YScAg [I4mm] / r2SCAN meta-GGA / energy above hull 58 meV/atom / cohesive energy 3.83 eV/atom / states at Fermi level 0.72 per eV per atom / unenhanced Sommerfeld coefficient 5.10 mJ/(mol K²) / density 5.52 g/cm³
Y4PNS2 [P2/m] / r2SCAN meta-GGA / energy above hull 80 meV/atom / cohesive energy 5.88 eV/atom / states at Fermi level 0.29 per eV per atom / unenhanced Sommerfeld coefficient 5.44 mJ/(mol K²) / density 4.83 g/cm³
Ba4Ir3Ag [Pm] / r2SCAN meta-GGA / energy above hull 94 meV/atom / cohesive energy 4.26 eV/atom / states at Fermi level 0.20 per eV per atom / unenhanced Sommerfeld coefficient 3.68 mJ/(mol K²) / density 8.28 g/cm³ / formation energy with spin-orbit coupling -0.193 eV/atom
La4RhPTe2 [P2/m] / r2SCAN+rVV10 / energy above hull 64 meV/atom / cohesive energy 5.46 eV/atom / states at Fermi level 0.81 per eV per atom / unenhanced Sommerfeld coefficient 15.20 mJ/(mol K²) / density 6.44 g/cm³ / formation energy with spin-orbit coupling -1.547 eV/atom